{"formula": "orthorhombic dicalcium silicide", "sg": "Pnma, no. 62", "case": "Y incorporated on the Ca sublattice, 4c lattice site at (0.15, 0.25, 0.58) in reduced coordinates", "xc": "DFT-HSE06", "remark": "further charges may be stable", "transition level ε(+1/0) measured from the VBM [eV]": 0.71, "transition level ε(+1/0) measured down from the CBM [eV]": 0.00}